Ag3HgVO4 (space group P1), carriers: electrons by HSE06 => me* (HSE06, lightest direction) 0.24 mₑ, HSE06 electron effective mass along the heaviest direction 2.66 mₑ, assured conduction-band density of states effective mass at the HSE06 level 0.94 mₑ, HSE06 conduction-band complexity factor 2.1, assured electron complexity factor (HSE06) 2.1, minimum vertical separation between the two lowest conduction bands near the CBM (HSE06) 1.2 eV